* GeS2 (Cmc21), gap: HSE06, wavelength: 589, thickness: 500: an independent-particle absorption spectrum (r2SCAN, shifted to HSE06's gap) calculated height of the onset of absorption above the band gap 0.41 eV, refractive index at 589 nm 2.42, birefringence at 589 nm 0.046; vs measured: GeS2 (amorphous): refractive index = 2.2 (at 589 nm)
* ThSbCl (P4/nmm): r2SCAN+D4 magnetic moment 0.0 μB per atom
* hexagonal W2VN3 (P-6m2), constrained to the Nb2VN3 lattice: RPBE density of states within about 0.2 eV of the Fermi level 0.561 states/eV per atom
* hcp Hf (P63/mmc), +3% shear strain between [0001] and [11-20]: DFT (PBE) density of states within about 0.2 eV of the Fermi level 0.807 states/eV per atom, mean Fermi velocity 3.864 10⁵ m/s, energy relative to the unstrained cell 3.684 meV/atom, shear stress 1.670 GPa